DFT results

PBEsol predicts that MnFeAl₂F₁₀ in C2/m, #12 has a cell volume V of 336.7 Å³ and a number of formula units Z of 2. r²SCAN gives La₃NiBi in R3̄m, #166 a cell volume V (hexagonal axes) of 479.2 Å³, a number of atoms in the cell of 15 and a volume per atom of 31.95 Å³. r²SCAN gives SrRuHgH6 in R3m a cell volume V (hexagonal axes, Z = 3) of 308.2 Å³. r²SCAN predicts that Zr₄GaC₃ in P6₃/mmc, #194 has a cell volume V (16 atoms) of 241.3 Å³. HSEsol gives InGa4P5 in R3m a cell volume V (hexagonal axes, 30 atoms) of 627.0 Å³. r²SCAN gives TiRu₄Si₅ in P4/mmm, #123 a cell volume V of 139.1 Å³ and a number of formula units Z of 1. r²SCAN gives Ca₅Sn in Cmmm, #65 a cell volume V of 418.8 Å³ and a number of atoms in the cell of 12. r2SCAN+rVV10 gives LiIn₃Bi in I4mm, #107 a cell volume V of 248.3 Å³ and a number of formula units Z of 2.